AuGaSn2 (R3m) by r²SCAN → 5s orbital population per Sn atom (occupied states) 1.5, centre of gravity of the occupied Sn 5s states with respect to the Fermi energy -6.95 eV, 5p orbital population per Sn atom (occupied states) 2.5, centre of gravity of the occupied Sn 5p states with respect to the Fermi energy -3.43 eV
GdCu4In (No. 216) by HISS → calculated bandgap energy 0.00 eV